Sr2Mg2P3 (C2/m) / HSE06 hybrid DFT / calculated direct gap E<sub>g</sub>^dir 1.21 eV / calculated band gap including spin-orbit coupling 1.10 eV
Ag1 Pt1 Zn2 (Fm-3m, no. 225) / HSE06 hybrid DFT / lowest zone-center optical phonon frequency (negative if imaginary) 100.1 1/cm
Au2 K2 Pa1 Te4 (C2/m, no. 12) / r2SCAN+rVV10 / shortest Au–Te bond length 2.69 Å / shortest Pa–Te bond length 3.14 Å / shortest K–Te bond length 3.55 Å
Fr1 Ge1 Ir1 (P4/nmm, no. 129) / r2SCAN+rVV10 / volume 28 A^3/atom
Ga1 Li1 O8 W2 (P2/c, no. 13), hole transport / HSE06 + spin-orbit coupling / peak thermoelectric power factor per relaxation time at 300 K 18 ×10¹⁰ W/(m K² s) / peak thermoelectric power factor per relaxation time at 600 K 21 ×10¹⁰ W/(m K² s)
Br3 Cl1 Fr6 H2 (Cm, no. 8) / DFT (PBEsol) / shear sound speed (polycrystalline) 1.021 km/s / elastic Debye temperature θ<sub>D</sub> 96.83 K
Na2(O2)Br (C2/c) / r2SCAN+rVV10 / bulk modulus B 30 GPa
In5 Pd4 Rh1 (P4/mmm, no. 123) / r2SCAN meta-GGA / number of electrons in occupied 5p states per In atom 2.1 / normalized first moment of the occupied In 5p projected density of states about E<sub>F</sub> -3.99 eV
Ca1 I4 Mn1 (C2/m, no. 12) / r2SCAN+U+rVV10 / magnetic moment 0.0 μB per atom
amorphous Si<sub>23.4</sub>Ba<sub>11.3</sub>Zr<sub>4.3</sub>O<sub>49.4</sub>N<sub>11.6</sub> / r2SCAN with HSE06's shift (remark: a learned potential made the glass) / calculated Tauc-plot optical bandgap 4.667 eV / index of refraction at 633 nm 1.764
Ba2 S3 Sr1 (Immm, no. 71) / r2SCAN+rVV10 / number of electrons in occupied 5p states per Ba atom 6.0 / Ba 5p-band center vs. VBM (occupied states) -11.48 eV / number of electrons in occupied 3p states per S atom 5.5 / S 3p-band center vs. VBM (occupied states) -0.85 eV
Ga1 In2 P1 Sb2 (P3m1, no. 156), (11-20) slab, film 8.7 angstroms in thickness / r2SCAN meta-GGA / average distance from each atom to its closest neighbor 2.598 Å / film thickness t from the outermost nuclear positions 7.671 Å / shortest interatomic distance 2.522 Å
KLuS2 (R-3m), (10-14) surface, ending in S over KLu / r2SCAN meta-GGA / azimuthally averaged tensile surface stress 0.7 N/m
Zr2As (Pnma) / r2SCAN meta-GGA / ρλ figure of merit along the worst transport axis 27.6 ×10⁻¹⁶ Ω m²
B1 Te4 Y5 (I4, no. 79) / r2SCAN+rVV10 / number of electrons in occupied 5p states per Te atom 4.6 / normalized first moment of the occupied Te 5p projected density of states about E<sub>F</sub> -4.22 eV
Cd2 Te7 Zn5 (R3m, no. 160) / PET-OMAD-S (machine-learned potential) / volume 30 A^3/atom